orthorhombic Si3 Sn1 [Fmm2, no. 42] by GGA-PBE => unit cell volume (16 atoms) 403.8 Å³
monoclinic Cu2 Ga1 S1 Se2 [Cc, no. 9] by r²SCAN => unit cell volume (Z = 4) 484.1 Å³
monoclinic As2 K4 O7 [C2/c, no. 15] by r²SCAN => cell volume 953.7 Å³, number of formula units Z 4
tetragonal Si3 Sr5 [I4/mcm, no. 140] by r²SCAN => cell volume V 1034 Å³, number of formula units Z 4
orthorhombic Al1 Ga1 In2 Sb4 [Pmm2, no. 25] by SevenNet-l3i5 (machine-learned potential) => unit cell volume 265.2 Å³, number of atoms in the cell 8
rhombohedral Ba2 I1 P1 [R3m, no. 160] by GGA-PBEsol => volume of the unit cell (hexagonal axes, 12 atoms) 464.0 Å³
rhombohedral In1 O3 Sc1 [R3c, no. 161] by GGA-PBEsol => unit cell volume (hexagonal axes, Z = 6) 364.3 Å³, volume per atom 12.14 Å³
orthorhombic Ge1 Sn1 [Pmma, no. 51] by GGA-PBEsol => unit cell volume 114.3 Å³, number of formula units Z 2
tetragonal O4 Sn1 Zr1 [P-421m, no. 113] by GGA-PBEsol => cell volume (12 atoms) 150.2 Å³
trigonal C1 Ge3 Si4 [P3m1, no. 156] by GFN1-xTB (tight binding) => unit cell volume 159.9 Å³, number of atoms in the cell 8
trigonal Ag3 Au3 Co1 In5 [P3m1, no. 156] by GGA-PBEsol => unit cell volume 250.9 Å³, number of atoms in the cell 12
triclinic Ba4 Lu2 O10 [P-1, no. 2] by r²SCAN => cell volume V (32 atoms) 544.0 Å³
hexagonal Ge1 O1 Sc1 Ta1 [P-6m2, no. 187] by MACE-MPA-0 (machine-learned potential) => cell volume V (8 atoms) 115.0 Å³
tetragonal Cu1 In2 Ti2 Zr1 [I4/mmm, no. 139] by r²SCAN => conventional cell volume (24 atoms) 440.1 Å³
PbMgI4 [P2/m] by HSE06+D3 => cell volume V (Z = 1) 218.1 Å³, volume per atom 36.35 Å³
tetragonal Ru3 Ta1 [I4/mmm, no. 139] by r²SCAN => unit-cell volume 116.9 Å³, number of atoms in the cell 8